Simulation summary

* SrZrSb2 (space group R-3m): r2SCAN+rVV10 (remark: metallic, and in good metals electrons carry most of the heat) bulk over shear modulus 1.75, longitudinal sound speed 4.17 km/s, transverse sound speed 2.37 km/s, mean sound speed 2.64 km/s, Debye temperature 253 K, minimum lattice thermal conductivity 0.51 W/(m K)
* ZrTaMnFe (space group F-43m): DFT (r2SCAN) magnetic moment 0.00 μB per atom
* VO2(M1) (space group P21/c), V 2p3/2 core level: r2SCAN+U binding energy from the valence band top 515.75 eV
* 1T-HfS2 (space group P-3m1), strained +1.5% in shear between [1-100] and [11-20]: r2SCAN0 calculated smallest direct gap 3.719 eV
* PdSe6Br2 (space group P-1): HSE06 + SOC undoped conductivity over relaxation time (900 K) 0.00067 ×10¹⁸ per Ω m s
* Rb4CaBr6 (space group R-3c): r2SCAN+rVV10 bulk modulus 16 GPa
* Al4CdO7 (space group C2/c), positive charge carriers (holes): r2SCAN + SOC highest power factor over relaxation time (300 K) 14 ×10¹⁰ W/(m K² s), highest power factor over relaxation time (600 K) 19 ×10¹⁰ W/(m K² s), highest power factor over relaxation time (900 K) 20 ×10¹⁰ W/(m K² s)
* BeS (space group P-3m1), keeping the BeSe lattice: DFT (LDA) calculated smallest direct gap 4.304 eV
* LiBSe2 (space group I-42d): hybrid DFT (HSE06) calculated least direct gap 2.76 eV, calculated band gap with spin-orbit coupling 2.72 eV
* UAu2Na2Te4 (space group C2/m): r2SCAN+rVV10 shifted to the HSE06 gap calculated onset above band gap 0.15 eV, onset of direct absorption at 10 per μm 1.73 eV, direct absorption at 589 nm 19 per μm, efficiency of an ideal solar cell 0.5 μm thick by direct absorption 23.9 %
* In4HgSb4Se (space group R3m), +0.8% axial strain in the [11-20] direction: DFT (PBEsol) energy relative to the unstrained cell 0.276 meV/atom, uniaxial stress, positive in tension 0.364 GPa
* Sn4Rh3MnLa2 (space group P-4m2): DFT (r2SCAN) formation energy -0.72 eV per atom